First-principles data

Co1 Mg14 Ni1 O16 [P4/mmm] by r2SCAN+U → magnetic moment 0.00 μB/formula unit
Ga2 Se4 Sr1 [Cccm] by r2SCAN → net magnetic moment 0.00 μB per formula unit
DyCu2Pb [Fm-3m] by HSE06 (remark: another spin order may be lower) → net moment 4.92 μB/formula unit
C1 Li2 N2 Ta2 [R$\bar{3}$m] by r2SCAN → total magnetic moment 0.00 μB/formula unit
Br6 K1 Rb1 Re1 [P$\bar{3}$1c] by r2SCAN+rVV10 → total magnetic moment 0.00 μB/formula unit
Ag1 O2 Ti1 [P2/m] by r2SCAN+U → magnetic moment 0.00 μB per formula unit
Gd1 O4 Pt2 [I4$_{1}$/a] by r2SCAN (remark: the magnetic order is undecided) → net moment 0.00 μB/formula unit
Ir2 O6 Y1 [C2/m] by r2SCAN → total magnetic moment 0.00 μB/formula unit
Cl5 Cs2 Fe1 [P4/mmm] by r2SCAN+U+rVV10 → total spin moment 0.00 μB per formula unit
Hf1 In4 S6 Se2 [R3m] by r2SCAN+rVV10 → magnetic moment 0.00 μB per formula unit
defect chalcopyrite ZnGa$_{2}$Te$_{4}$ by r2SCAN+rVV10 → magnetic moment 0.00 μB/formula unit
Ge5 Ni3 O14 Rb2 [P$\bar{1}$] by PBE+U (remark: another spin order may be lower) → magnetic moment per formula unit 6.0 μB
Rb2P2S6 [Immm] by HSE06 → magnetic moment 0.00 μB/formula unit
Be2 Co1 Ni2 Zr1 [Cmmm] by r2SCAN → total magnetic moment 0.00 μB per formula unit
Hf3TaMo4C8 [P2/m] by r2SCAN → total magnetization 0.00 μB per formula unit
LaPtBC [P4/nmm] by PBE → net magnetic moment 0.00 μB per formula unit